Computed values

| Formula | Symmetry | Theory | Result |
|---|---|---|---|
| Pd5Ge | C2/m, no. 12 | r²SCAN | volume of the conventional unit cell 358.6 Å³; number of formula units Z 4 |
| zinc-blende indium phosphide | - | r²SCAN | volume of the conventional unit cell (8 atoms) 205.8 Å³; volume per atom 25.72 Å³ |
| LiMgIrSn | F-43m | PET-OMAD-S (machine-learned potential) | volume of the conventional unit cell 255.8 Å³; number of atoms in the cell 16; volume per atom 15.99 Å³ |
| ScHfVMo3C6 | P-6c2, no. 188 | r²SCAN | volume of the conventional unit cell (Z = 2) 253.4 Å³ |
| Cs5SnBi2P | Pnma, no. 62 | r2SCAN+rVV10 | volume of the conventional unit cell 1605 Å³; number of atoms in the cell 36 |
| lithium nickel oxide | P21/c, no. 14 | r2SCAN+rVV10 | volume of the conventional unit cell 65.92 Å³; number of formula units Z 2 |
| Ta3BeB5 | P-62m | r²SCAN | volume of the conventional unit cell 83.97 Å³; number of atoms in the cell 9; volume per atom 9.330 Å³ |
| K2LiTiCl6 | P-3m1, no. 164 | HSE | volume of the conventional unit cell 261.1 Å³; number of formula units Z 1 |
| CdZnSn4O10 | Amm2 | GGA-PBEsol | volume of the conventional unit cell 438.6 Å³; number of formula units Z 2; volume per atom 13.71 Å³ |
| HfMoCN | P-6 | MACE-MPA-0 (machine-learned potential) | volume of the conventional unit cell (Z = 3) 142.7 Å³; volume per atom 11.89 Å³ |
| rock-salt LaSe | Fm-3m | GGA-PBEsol | volume of the conventional unit cell 218.1 Å³; number of atoms in the cell 8 |
| SnMoF5 | C2/c | r2SCAN+U | volume of the conventional unit cell 425.6 Å³; number of formula units Z 4 |
| ordered In0.5Ga0.25Al0.25N | Pm, no. 6 | GGA-PBEsol | volume of the conventional unit cell 103.9 Å³; number of atoms in the cell 8; volume per atom 12.99 Å³ |
| ZrSnSe4 | Pmn21 | rVV10 | volume of the conventional unit cell 323.6 Å³; number of formula units Z 2 |
| NaCuAl2Si | P4/nmm, no. 129 | r²SCAN | volume of the conventional unit cell (Z = 2) 173.9 Å³ |
| perovskite CaMoO3 | - | r2SCAN+U | volume of the conventional unit cell 240.0 Å³; number of formula units Z 4 |
| PdPuO4 | P21/c, no. 14 | r2SCAN+U | volume of the conventional unit cell 160.6 Å³; number of atoms in the cell 12; volume per atom 13.38 Å³ |
| TaRuAs | Pnma, no. 62 | r²SCAN | volume of the conventional unit cell (12 atoms) 182.0 Å³ |
| Hf3VN4 | Pmmm, no. 47 | r2SCAN+rVV10 | volume of the conventional unit cell (Z = 1) 88.77 Å³ |
| Zr6FeBi2 | P-62m, no. 189 | GGA-PBEsol | volume of the conventional unit cell 192.5 Å³; number of atoms in the cell 9 |
| BiCdS2Br | C2/m, no. 12 | r²SCAN | volume of the conventional unit cell 508.6 Å³; number of formula units Z 4 |
| Ti2Cr2C3N | R-3m, no. 166 | GGA-PBEsol | volume of the conventional unit cell (hexagonal axes, Z = 3) 212.0 Å³; volume per atom 8.835 Å³ |
| MgZrCo4 | F-43m, no. 216 | EAM (force field) | volume of the conventional unit cell (24 atoms) 337.9 Å³; volume per atom 14.08 Å³ |
| CdGeCO | P3m1, no. 156 | r2SCAN+rVV10 | volume of the conventional unit cell 60.31 Å³; number of atoms in the cell 4 |
| InAlSe3 | R3c, no. 161 | PET-OMAD-S (machine-learned potential) | volume of the conventional unit cell (hexagonal axes) 679.7 Å³; number of formula units Z 6 |
| La6BiSbO6 | Cm | MACE-MPA-0 (machine-learned potential) | volume of the conventional unit cell 627.0 Å³; number of formula units Z 2; volume per atom 22.39 Å³ |
| TaCo7 | Fm-3m, no. 225 | r²SCAN | volume of the conventional unit cell (32 atoms) 368.9 Å³; volume per atom 11.53 Å³ |
| NbV3Rh12 | Im-3m, no. 229 | GGA-PBEsol | volume of the conventional unit cell (Z = 2) 435.2 Å³ |
| KAgH2F4 | I422, no. 97 | PET-MAD-S 1.6 (machine-learned potential) | volume of the conventional unit cell 194.0 Å³; number of formula units Z 2 |
| In2B2N3P | P3m1, no. 156 | GGA-PBEsol | volume of the conventional unit cell (Z = 1) 97.00 Å³ |
| Cs4TlI3Cl2 | P1 | GGA-PBEsol | volume of the conventional unit cell 477.8 Å³; number of formula units Z 1 |
| Mn5Ni8Cu3Ga4 | I4mm, no. 107 | GGA-PBE | volume of the conventional unit cell 490.0 Å³; number of atoms in the cell 40 |